First-principles data

Q: What does r2SCAN+rVV10 give for Ac$_2$Tl$_3$SbTe$_6$ (space group C2/m, no. 12)?
A: The E$_{hull}$ is 49 meV atom⁻¹, the cohesive energy E$_c$ is 3.66 eV atom⁻¹, the density is 7.18 g cm⁻³ and the formation energy with SOC is -0.904 eV atom⁻¹.

Q: What does DFT (r2SCAN) give for Pt$_2$ScGe (space group Cmcm, no. 63)?
A: The closest Pt–Ge contact distance is 2.50 angstrom and the closest Sc–Ge contact distance is 2.87 angstrom.

Task: estimate the hybrid DFT (HSE06) result for an O-on-Te substitution in marcasite-type OsTe$_2$.
Answer: acceptor ionization energy (0/-1) 1.08 eV and (0/-1) level's depth below the conduction band minimum 0.04 eV

Q: What does DFT (r2SCAN) give for Mo$_6$BaSe$_8$ (space group R$\bar{3}$, no. 148)?
A: The optical reflectivity R at 450 nm is 40 %, the optical reflectivity R at 550 nm is 40 %, the optical reflectivity R at 633 nm is 34 % and the optical reflectivity R at 650 nm is 35 %.

Q: What does DFT (r2SCAN) give for a (110) slab of InPt$_2$Pu$_2$ (space group P4/mbm, no. 127) (terminated by a half-occupied layer of Pu over 2 In)?
A: The work function φ is 3.26 eV.

Q: What does r2SCAN+rVV10 give for a (11$\bar{2}$0) slab of In$_{26}$MoLiP$_{26}$ (space group R3m, no. 160)?
A: The surface IP is 5.06 eV.

Task: estimate the r2SCAN+rVV10 with HSE06 band edges result for the rhombohedral Bi (0001)/monoclinic Ba$_2$Bi$_2$O$_5$ (10$\bar{1}$) contact (remark: this method failed a lab check: a barrier's change between two metals on one substrate).
Answer: E$_c$ − E$_F$ at the interface 1.17 eV and E$_F$ − E$_v$ at the interface 1.56 eV

Q: What does DFT (r2SCAN) give for ZnRhHo (space group Pnma, no. 62)?
A: The bulk modulus is 114 GPa.

Q: What does r2SCAN+rVV10 give for Tl$_2$TeO$_2$F$_4$ (space group C2/m, no. 12)?
A: The E$_{form}$ is -1.75 eV atom⁻¹.

Q: What does hybrid DFT (HSE06) give for MgZn2HgSe4 (space group Ama2)?
A: The V/N is 25.4 A^3/atom.

Q: What does r2SCAN+rVV10 with HSE06 band edges give for the hexagonal Nb$_2$AlC (0001)/rhombohedral CaSnF$_6$ (01$\bar{1}$2) contact (remark: this method failed a lab check: a barrier's change between two metals on one substrate)?
A: The E$_c$ − E$_F$ at the interface is 0.483 eV and the E$_F$ − E$_v$ at the interface is 7.49 eV.

Task: estimate the r2SCAN with HSE06 band edges result for a vacancy on the In sublattice in wolframite-type VInO$_4$ (space group P2/c, no. 13) (at the defect's most favorable μ limit).
Answer: defect formation energy ΔH$_D$,q (q = +3, E$_F$ = E$_V$) 1.26 eV, defect formation energy ΔH$_D$,q (q = +2, E$_F$ = E$_V$) 1.51 eV, defect formation energy ΔH$_D$,q (q = +1, E$_F$ = E$_V$) 2.75 eV, defect formation energy ΔH$_D$,q (q = 0, E$_F$ = E$_V$) 4.56 eV, defect formation energy ΔH$_D$,q (q = -1, E$_F$ = E$_V$) 6.25 eV and defect formation energy ΔH$_D$,q (q = -2, E$_F$ = E$_V$) 7.34 eV

Task: estimate the r2SCAN+U result for Fe3Mo2O9 (space group P21).
Answer: largest atomic magnetic moment 3.79 Bohr magnetons, magnetization 0.14 T and energy gain of the FM state over the most stable alternative spin configuration -193 meV per magnetic atom

Q: What does r2SCAN+rVV10 give for C$_8$H$_4$ClF$_3$N$_4$ (space group P2$_1$2$_1$2$_1$, no. 19)?
A: The principal EFG component V$_{zz}$ at the Cl site is 34.7 ×10²¹ V/m², the asymmetry parameter of the electric field gradient at Cl is 0.23, the absolute value of eQV_zz/h at the chlorine nucleus is 68.5 MHz and the maximum chlorine nuclear quadrupole resonance (NQR) frequency is 34.5 MHz.

Task: estimate the r2SCAN+rVV10 result for Cd$_3$Te$_2$Se (space group Imm2, no. 44).
Answer: bulk modulus 46 GPa

Q: What does DFT (LDA) give for a slab model of the (0001) surface of Rh$_2$Sc$_3$ (around 11 angstroms thick, outermost scandium swapped out for lutetium)?
A: The mean density of states in a window of roughly ±0.2 eV centred on E$_F$ is 0.716 states/eV per atom.